Simulation summary

formula & space group & method & remark & result \\
\hline
beta-tin & I4$_{1}$/amd, No. 141 & PBE & - & cell volume V (4 atoms) 113.5 Å³ \\
Ba$_{2}$V$_{5}$O$_{9}$ & P4/mmm, No. 123 & PBEsol & - & cell volume V 176.8 Å³; number of formula units Z 1 \\
GaAlBP$_{3}$ & C222$_{1}$, No. 20 & PBEsol & - & cell volume V 405.1 Å³; number of atoms in the cell 24; volume per atom 16.88 Å³ \\
Nb$_{2}$CN & R-3m, No. 166 & PET-OMat-S (machine-learned potential) & - & cell volume V (hexagonal axes) 135.9 Å³; number of formula units Z 3 \\
cubic hafnium(IV) nitride & - & PBEsol & - & cell volume V (Z = 4) 294.5 Å³ \\
In$_{4}$AlGaF$_{12}$ & C2/m, No. 12 & PET-MAD-S 1.6 (machine-learned potential) & - & cell volume V 506.7 Å³; number of formula units Z 2; volume per atom 14.08 Å³ \\
delta-niobium mononitride & - & PBE & - & cell volume V 85.77 Å³; number of atoms in the cell 8; volume per atom 10.72 Å³ \\
Li$_{2}$ZrTeO$_{6}$ & R3, No. 146 & r2SCAN & - & cell volume V (hexagonal axes) 320.5 Å³; number of formula units Z 3; volume per atom 10.68 Å³ \\
B2 NbRu & Pm-3m, No. 221 & PBE & - & cell volume V (2 atoms) 32.12 Å³; volume per atom 16.06 Å³ \\
YGaS3 & Pnma & r2SCAN & - & cell volume V 397.0 Å³; number of atoms in the cell 20 \\
Lu$_{2}$AlInO$_{6}$ & P2$_{1}$/c, No. 14 & r2SCAN & - & cell volume V 224.2 Å³; number of formula units Z 2; volume per atom 11.21 Å³ \\
rock-salt SrO & Fm-3m & PBEsol & - & cell volume V 134.5 Å³; number of atoms in the cell 8 \\
ordered Zr$_{0.5}$Ti$_{0.5}$PdCuIn & P-4m2, No. 115 & SevenNet-0 (machine-learned potential) & - & cell volume V 134.2 Å³; number of atoms in the cell 8 \\
ScAlCO & R-3m & HSE06 & - & cell volume V (hexagonal axes) 277.2 Å³; number of atoms in the cell 24 \\
Ir$_{3}$Ga$_{2}$Al & P4/mmm, No. 123 & r2SCAN & - & cell volume V (6 atoms) 82.24 Å³; volume per atom 13.71 Å³ \\
Ho3Sb5O12 & I-43m & r2SCAN & - & cell volume V 1238 Å³; number of formula units Z 4; volume per atom 15.48 Å³ \\
Ni$_{5}$Ge & P-1, No. 2 & HSE06 & doubtful & cell volume V 68.24 Å³; number of atoms in the cell 6; volume per atom 11.37 Å³ \\
La9Sb5O5 & P4/n & r2SCAN+rVV10 & - & cell volume V (Z = 2) 1016 Å³ \\
CsCdThPSe2 & Cmcm & r2SCAN+rVV10 & - & cell volume V 750.7 Å³; number of atoms in the cell 24; volume per atom 31.28 Å³ \\
Tl$_{4}$Ti$_{3}$S$_{14}$ & C2/c, No. 15 & r2SCAN+rVV10 & - & cell volume V (84 atoms) 1937 Å³; volume per atom 23.06 Å³ \\
Ge$_{3}$C$_{5}$ & P-43m, No. 215 & PET-OMAD-S (machine-learned potential) & - & cell volume V (Z = 1) 80.94 Å³; volume per atom 10.12 Å³ \\
VFe$_{2}$Ge & I4/mmm, No. 139 & PET-OMat-S (machine-learned potential) & - & cell volume V (8 atoms) 93.62 Å³ \\
Ti2PdNiZn2In2 & P-4m2 & vdW-DF-cx & - & cell volume V (8 atoms) 125.7 Å³ \\
ordered Mg$_{0.5}$Zn$_{0.5}$La$_{2}$N$_{2}$ & Cmmm, No. 65 & PET-OMAD-S (machine-learned potential) & - & cell volume V (20 atoms) 369.0 Å³ \\